DFT results

compound & space group & theory & remark & result \\
\hline
AlCu$_2$Mg & Fm-3m & DFT-r2SCAN & - & unit cell volume (16 atoms) 220.6 Å³ \\
CuAl7 & P4/mmm & AM05 & - & unit cell volume 122.9 Å³; number of formula units Z 1; volume per atom 15.37 Å³ \\
GaZn & P-6m2 & PET-OMAD-S (machine-learned potential) & doubtful: it relaxed to a cell whose proportions differ from the given one's by over 8% & unit cell volume 32.20 Å³; number of atoms in the cell 2 \\
Mg2Sn2GeO8 & C2 & MACE-MPA-0+D3(BJ) (machine-learned potential) & - & unit cell volume (26 atoms) 309.9 Å³ \\
rock salt NiO & - & DFT-PBEsol & doubtful & unit cell volume (Z = 4) 68.80 Å³ \\
As$_4$Cd$_3$P$_4$Zn & P1 & DFT-HSE06 & - & unit cell volume 275.3 Å³; number of formula units Z 1 \\
PbSn$_4$Te$_5$ & R-3m & DFT-PBEsol & - & unit cell volume (hexagonal axes) 946.4 Å³; number of atoms in the cell 30; volume per atom 31.55 Å³ \\
BIn$_3$N$_3$P & Cm & mBEEF & - & unit cell volume 245.7 Å³; number of formula units Z 2; volume per atom 15.36 Å³ \\
Hf$_6$IrN$_4$ & Cmcm & DFT-r2SCAN & - & unit cell volume 605.4 Å³; number of formula units Z 4; volume per atom 13.76 Å³ \\
CuF$_5$Fr$_2$ & P4/mmm & DFT-r2SCAN & - & unit cell volume (8 atoms) 180.2 Å³ \\
BaO$_7$Pa$_2$Rb$_2$ & I4/mmm & DFT-r2SCAN & - & unit cell volume (Z = 2) 449.8 Å³; volume per atom 18.74 Å³ \\
MnPO$_4$·H$_2$O & C2/c & DFT-r2SCAN & - & unit cell volume 355.7 Å³; number of formula units Z 4 \\
B$_4$CCl$_6$O & R3m & r²SCAN+D3(BJ)-ATM & - & unit cell volume (hexagonal axes, 36 atoms) 774.5 Å³ \\
4H-CSi & - & DFT-r2SCAN & - & unit cell volume 82.65 Å³; number of atoms in the cell 8 \\
rock-salt LiCl & Fm-3m & DFT-PBE & - & unit cell volume 136.9 Å³; number of formula units Z 4 \\
Cd$_2$Pb$_2$SeTe$_3$ & Amm2 & MACE-MPA-0 (machine-learned potential) & - & unit cell volume 656.1 Å³; number of formula units Z 2; volume per atom 41.00 Å³ \\